Mg3IrSi3 [No. 12]
functional: r2SCAN meta-GGA
permittivity at 633 nm (ε1): 5.0
permittivity at 633 nm (ε2): 18

rock-salt HgTe [Fm-3m]
functional: r²SCAN+rVV10
permittivity at 633 nm (ε1): 20
permittivity at 633 nm (ε2): 28

CaLa2P2 [No. 127]
functional: r²SCAN+rVV10
permittivity at 633 nm (ε1): 7.0
permittivity at 633 nm (ε2): 8.6

Mg3Ga8 [No. 12]
functional: r2SCAN meta-GGA
permittivity at 633 nm (ε1): -38
permittivity at 633 nm (ε2): 33

Fe4Co3 [No. 166]
functional: r2SCAN meta-GGA
permittivity at 633 nm (ε1): -5.4
permittivity at 633 nm (ε2): 19

Au4In2Ga [No. 63]
functional: r2SCAN meta-GGA
permittivity at 633 nm (ε1): -19
permittivity at 633 nm (ε2): 18

Ca2Cu7Zn [P-4m2]
functional: r2SCAN meta-GGA
permittivity at 633 nm (ε1): -15
permittivity at 633 nm (ε2): 8.2

Hf2Ir3In2 [No. 166]
functional: r2SCAN meta-GGA
permittivity at 633 nm (ε1): 6.0
permittivity at 633 nm (ε2): 16

AuZn3 [No. 59]
functional: r2SCAN meta-GGA
permittivity at 633 nm (ε1): -6.9
permittivity at 633 nm (ε2): 25

Ag3Au4Ga [No. 71]
functional: r2SCAN meta-GGA
permittivity at 633 nm (ε1): -16
permittivity at 633 nm (ε2): 7.4

Ag6Zn5Al [No. 65]
functional: r2SCAN meta-GGA
permittivity at 633 nm (ε1): -5.7
permittivity at 633 nm (ε2): 10

In12GeBi3 [No. 123]
functional: r2SCAN meta-GGA
permittivity at 633 nm (ε1): -29
permittivity at 633 nm (ε2): 23